Computed values

Task: estimate the r2SCAN result for Cd₃(AsO₄)(BO₃) in Pna2₁, No. 33.
Answer: total spin moment 0.00 μB per formula unit

Task: estimate the PBEsol result for Co4Ni5PtCu2 in I4/mmm (remark: another spin order may be lower).
Answer: magnetic moment 10.05 μB per formula unit

Task: estimate the r2SCAN+rVV10 result for LiCeTe₂ in R3̄m, No. 166.
Answer: net magnetic moment 0.00 μB/formula unit

Q: What does r2SCAN give for BaRh₂F₁₂ in P1̄, No. 2 (remark: other calculations of this phase find no net moment)?
A: The total spin moment per formula unit is 4.00 μB.